Computed values

When Si: the Si(001) surface with 2 Cl and 2 Ge added, structure 27b65d is calculated with PBEsol, the total energy change from the initial state is -0.20 eV.